Hf₄ZrTiN₄ (P2/m)
functional: r2SCAN meta-GGA
unit cell volume: 135.5 Å³
number of formula units Z: 1

Hf₃TiN₃ (R3m)
functional: HSEsol
unit cell volume (hexagonal axes): 258.5 Å³
number of formula units Z: 3

Mn2O3 (Fdd2)
functional: r²SCAN+U
unit cell volume (40 atoms): 404.8 Å³
volume per atom: 10.12 Å³

Si4Ge3Sn (R3m)
functional: GGA-PBE
unit cell volume (hexagonal axes, 24 atoms): 560.9 Å³
volume per atom: 23.37 Å³

Hf₂MoPd (Cmmm)
functional: HSE06 hybrid DFT
unit cell volume: 145.3 Å³
number of atoms in the cell: 8

Fe(SeO4)F (C2/c)
functional: r²SCAN+U
unit cell volume (Z = 4): 360.4 Å³

osmium(IV) oxide (P4₂/mnm)
functional: revPBE+D3
unit cell volume (6 atoms): 64.44 Å³

Cs₂SnSb₂S₆ (P3̄)
functional: r²SCAN+rVV10
unit cell volume: 330.7 Å³
number of formula units Z: 1
volume per atom: 30.06 Å³

NiMn₂Cr₂O₈ (P1)
functional: r2SCAN meta-GGA
unit cell volume: 123.4 Å³
number of formula units Z: 1

ordered Ga₀.₅Al₀.₅Sb (R3m)
functional: MACE-MPA-0 (machine-learned potential)
unit cell volume (hexagonal axes): 358.4 Å³
number of atoms in the cell: 12

Ti₄MoCAs₄ (P3m1)
functional: GGA-PBEsol
unit cell volume: 149.3 Å³
number of formula units Z: 1

MnPd₇P₂ (I4/mmm)
functional: r2SCAN meta-GGA
unit cell volume (Z = 2): 301.4 Å³